PBEsol run on MgN4Sc3 (Pm-3m) finished: magnetic moment per atom = 0.00 Bohr magnetons per atom